* triclinic ZnNiP2O7 in No. 2, temperature: 600 K: r2SCAN+U phonon thermal conductivity in the a direction inside one 100 nm grain 2.3 W/(m K), grain-interior phonon thermal conductivity parallel to b at 100 nm grain size 2.2 W/(m K), κ_L ∥ c (within one 100 nm grain) 1.6 W/(m K)
* trigonal magnesium zinc oxide (Mg2ZnO3) in No. 164: DFT-r2SCAN modulus of rigidity (G) 104 GPa, Young's modulus 261 GPa
* hexagonal Hf4AlC2S in No. 187: DFT-r2SCAN ħω_ph at 50% of cumulative ρ(77 K) 17 meV
* monoclinic Zn2Sn2As3N in No. 5: DFT-r2SCAN modulus of rigidity (G) 40 GPa, Young's modulus 101 GPa